First-principles data

compound; space group; case; functional; remark; result; experiment
Ba2CaIrO6; Fm-3m; -; r²SCAN; -; "modulus of rigidity (G) 67.2 GPa; E 170 GPa; transverse contraction ratio 0.27; crystal density 6.83 g/cm³; bulk modulus of elasticity 122 GPa; elastic anisotropy (universal index) 0.36"; -
Mn2Se3; #12; -; r²SCAN; -; density of states at the Fermi level 0.26 per eV per atom; -
CaS; #194; -; r²SCAN; -; calculated VBM–CBM gap 2.8 eV; CaS (Fm-3m): band gap 4.41 eV
C21H16Cl2O; #2; -; r²SCAN+rVV10; -; "energy above the convex hull 191 meV per atom; E_coh per atom 5.18 eV/atom; crystal density 1.40 g/cm³"; -
V8Al3Ga; #71; -; PBEsol; -; calculated VBM–CBM gap 0.0 eV; -
Al3PAsSb; #8; -; PBEsol; -; formation energy from the elements -0.3 eV/atom; -
ZrS0.75Se2.25; #11; random solid solution; r²SCAN+rVV10; -; "mean nearest-neighbor Zr–Se bond distance 2.79 Å; mean nearest-neighbor Zr–S bond distance 2.72 Å; mean separation between nearest-neighbor selenium atoms 2.35 Å; mean nearest-neighbor Se–S bond distance 2.22 Å; mean separation between nearest-neighbor sulfur atoms 2.08 Å"; -
CdSn2Sb2; #166; -; r²SCAN+rVV10; -; "crystal density 6.93 g/cm³; energy relative to the most stable decomposition products 104 meV per atom; E_coh per atom 2.71 eV/atom; DOS(EF) 0.43 per eV per atom"; -
Ba3La4O9; #146; -; r²SCAN; without LO-TO splitting; highest Γ-point phonon frequency 595 cm-1; -
Cr6AlSi; #200; -; r²SCAN; -; "bare conduction-electron plasma energy Ep 2.80 eV; lowest plasmon frequency 20.12 eV; αs (opaque sample) 43 %; visible transmittance T_vis at a film thickness of 10 nm 17 %; mean imaginary dielectric constant ε₂ due to interband transitions at wavelengths of 800 to 2500 nm 35"; -
V2S9; #15; -; r²SCAN+rVV10; -; "linear pressure coefficient of Eg -77.9 meV/GPa; calculated band-gap deformation potential dE_g/d ln V 1.32 eV; calculated volume deformation potential of the minimum direct band gap 1.40 eV; d ln M/d ln V 1.26; bulk modulus of elasticity 16.9 GPa"; -
Pb2VO(AsO4)2; P21/c; -; r²SCAN+U; -; local magnetic moment on V 0.74 Bohr magnetons; -
Au (111) deposited on La2SiO5 (−101); -; -; r²SCAN+rVV10 with HSE06 band edges; -; barrier height ΦBn 3.56 eV; -
TiSn3O8; #71; F replacing O (FO), site 8m at 0.24 0 0.19, in the growth that favours it most; r²SCAN with HSE06 band edges; further charges may be stable; "defect formation energy at the valence band maximum (q = +1) -2.65 eV; defect formation energy at the valence band maximum (q = 0) 0.40 eV"; -
CuTcO4; Cmcm; temperature: 300; Boltzmann equation in PET-MAD, on a structure that the potential relaxed and DFT didn't; -; "κC/(κP + κC) at 300 K (phonon BTE, ML potential) 15.75 %; fraction of the scattering of heat-carrying phonons arising from four-phonon (4ph) processes at 300 K in a Boltzmann transport calculation with a machine learning interatomic potential (MLIP) 17.3 %; Λ50 at 300 K (phonon BTE, MLIP) 7.8 nm; a-axis lattice thermal conductivity at 300 K (BTE, machine-learned potential) 2.00 W/mK; MLIP-based phonon thermal conductivity in the b direction at 300 K from Boltzmann transport theory 1.96 W/mK; c-axis lattice thermal conductivity at 300 K from the Boltzmann transport equation with a machine-learned potential 1.34 W/mK"; -
Ta5Mn4Co; #123; -; WC; -; "electronic density of states near the Fermi level (within about 0.2 eV) 0.394 states/eV per atom; spin polarization around the Fermi energy 19.27 %; largest local magnetic moment (spin contribution) 1.240 Bohr magnetons"; -
Mg3BeO4; #8; -; PBEsol; -; cell volume per atom 11 Å3/atom; -
Al3B2As5; R3m; -1.2% biaxial strain in the (10-10) plane; r²SCANh; -; cell volume per atom 19 Å3/atom; -
SrIrSi3; #107; -; r²SCAN; -; "elastic stiffness constant C11 169 GPa; elastic stiffness constant C12 74.3 GPa; elastic stiffness constant C13 81.2 GPa; elastic stiffness constant C33 208 GPa; elastic stiffness constant C44 63.3 GPa; elastic stiffness constant C66 58.4 GPa"; -
LaCuOSe; #129; Mg replacing La (MgLa), in the growth that favours it most; r²SCAN with HSE06 band edges; -; "defect formation energy at the valence band maximum (q = 0) 1.51 eV; defect formation energy at the valence band maximum (q = -1) 1.55 eV"; -
cubic Li2O (111)/trigonal MgAl2C2 (0001) interface; -; -; r²SCAN+rVV10; -; "work of separation W_sep 1.77 J/m^2; shortest interatomic distance across the interface 2.08 Å; dipole-induced potential shift at the interface -3.68 eV"; -
C2H3CuN4; P21/c; holes; r²SCAN + SOC; -; "largest ratio of power factor to scattering time at 300 K 14 ×10¹⁰ W/(m K² s); largest ratio of power factor to scattering time at 600 K 16 ×10¹⁰ W/(m K² s); largest ratio of power factor to scattering time at 900 K 15 ×10¹⁰ W/(m K² s)"; -
K2LiScCl6; #87; (100) surface plane, 10.3 Å film; MACE-MPA-0+D3(BJ) (machine-learned potential); -; specific surface energy 0.4 J/m^2; -
Si2SeS3; P-3m1; -; PET-OMat-S+D3(BJ) (machine-learned potential); -; cell volume per atom 19 Å3/atom; -